hexagonal Y4P3Te [P6_3/mmc, no. 194]
functional: r2SCAN meta-GGA
unit cell volume (16 atoms): 390.6 Å³

orthorhombic TaMoW6 [Cmmm, no. 65]
functional: r2SCAN meta-GGA
volume of the conventional unit cell: 257.2 Å³
number of formula units Z: 2

tetragonal VGaCo2 [P4/mmm, no. 123]
functional: r2SCAN-L
unit-cell volume: 47.37 Å³
number of atoms in the cell: 4
volume per atom: 11.84 Å³

orthorhombic Au4PbSnP4 [Amm2, no. 38]
functional: PET-OMat-S (machine-learned potential)
unit-cell volume (20 atoms): 427.5 Å³

orthorhombic ordered Ga0.25Al0.75P0.25As0.75 [Pmm2, no. 25]
functional: AM05
volume of the conventional unit cell: 178.2 Å³
number of atoms in the cell: 8

monoclinic LiTa2NbO8 [C2, no. 5]
functional: r2SCAN meta-GGA
volume of the unit cell (Z = 4): 550.3 Å³

monoclinic Ti3Se2S4 [C2/m, no. 12]
functional: r2SCAN+D4
volume of the unit cell: 369.9 Å³
number of atoms in the cell: 18
volume per atom: 20.55 Å³

trigonal V3WAl2C2 [P3m1, no. 156]
functional: r2SCAN meta-GGA
unit-cell volume: 97.44 Å³
number of atoms in the cell: 8
volume per atom: 12.18 Å³

tetragonal CaMgPF [P4/nmm, no. 129]
functional: DFT-LDA
unit cell volume (8 atoms): 135.0 Å³

monoclinic Ta3Ir2PdGaAlIn [Pm, no. 6]
functional: PET-OMat-S (machine-learned potential)
volume of the unit cell: 148.3 Å³
number of atoms in the cell: 9

rhombohedral PdAgSn6 [R-3, no. 148]
functional: HSE06 hybrid DFT
volume of the conventional unit cell (hexagonal axes, Z = 3): 598.5 Å³

orthorhombic Pb3ZrTi2O9 [Pmm2, no. 25]
functional: DFT (PBEsol)
volume of the unit cell (Z = 1): 199.6 Å³